First-principles data

[DFT (r2SCAN)] La₂CSe in R-3m, rhombohedral: bulk modulus = 83 GPa
[DFT (r2SCAN)] V2PdPt3 in Pmm2: bulk modulus = 223 GPa
[CHGNet 0.3.0 (machine-learned potential)] Fe₂InO in I4₁/amd, tetragonal (remark: not the ground state): bulk modulus = 84 GPa
[DFT (r2SCAN)] Sr₃Al₂Ge₂ in Immm, orthorhombic: bulk modulus = 44 GPa
[SevenNet-l3i5 (machine-learned potential)] Mg3Au2Ag in P4/mmm: bulk modulus = 76 GPa
[r2SCAN+rVV10] BaSr₂Ge₃S₉ in P-1, triclinic: bulk modulus = 28 GPa
[Stillinger-Weber (force field)] Hg₃S₂Se in P6₃mc, hexagonal: bulk modulus = 62 GPa
[DFT (r2SCAN)] Y₂MgPt₄Ga₃ in P-4m2, tetragonal: bulk modulus = 132 GPa
[DFT (r2SCAN)] PdZr₃S₆ in R-3, rhombohedral: bulk modulus = 61 GPa
[r2SCAN+rVV10] Ga₄Bi₃As in P-43m, cubic: bulk modulus = 50 GPa
[r2SCAN+rVV10] ZnPt₃O₈ in R-3m, rhombohedral: bulk modulus = 87 GPa
[DFT (r2SCAN)] CrGa₂Sb₂ in Ibam, orthorhombic: bulk modulus = 76 GPa
[DFT (r2SCAN)] CsInO2 in Pbca: bulk modulus = 48 GPa
[DFT (r2SCAN)] Mg₃HfZn₄ in I4/mmm, tetragonal: bulk modulus = 70 GPa
[MACE-MPA-0 (machine-learned potential)] Mg₂Sn₂PAs₃ in Cc, monoclinic: bulk modulus = 49 GPa
[DFT (r2SCAN)] CaLaMg₄Ir₂ in Amm2, orthorhombic: bulk modulus = 61 GPa
[r2SCAN+rVV10] KAs₄O₆I in P6/mmm, hexagonal: bulk modulus = 44 GPa
[DFT (r2SCAN)] ZrFeSb in P63mc: bulk modulus = 109 GPa
[Stillinger-Weber (force field)] HgZn4S3Te2 in Cm: bulk modulus = 85 GPa
[DFT (r2SCAN)] Hf4CuGe in I422: bulk modulus = 132 GPa
[r2SCAN+rVV10] Li2ReCl6 in R-3: bulk modulus = 19 GPa
[DFT (r2SCAN)] Zr₆TiIn₅ in P2/m, monoclinic: bulk modulus = 100 GPa
[PET-OMat-S (machine-learned potential)] ZrTiCo₂ in P4/mmm, tetragonal, P4/mmm ordering, 67% unlike pairs: bulk modulus = 131 GPa
[r2SCAN+rVV10] Zn2SeS in R3m: bulk modulus = 74 GPa